First-principles data

rhombohedral Ni₉LaMg₂ (space group R3̄m) by MACE-MPA-0 (machine-learned potential) -> unit cell volume (hexagonal axes, 36 atoms) 493.6 Å³, volume per atom 13.71 Å³